Compound & Symmetry & System & Method & Result \\
\hline
ZnAg$_2$SiTe$_4$ & I-4, tetragonal & antisite Ag on the Zn sublattice, growth conditions giving the lowest defect formation energy & r2SCAN+rVV10 with HSE06 band edges & midgap formation energy -0.05 eV \\
ordered Cd$_{0.5}$Zn$_{0.5}$SiP$_2$ & I-4, tetragonal & conduction electrons & HSE06 + spin-orbit coupling & peak τ-scaled power factor σS²/τ at 300 K under the constraint abs(S) ≥ 100 μV K⁻¹ 9.9 ×10¹⁰ W/(m K² s) \\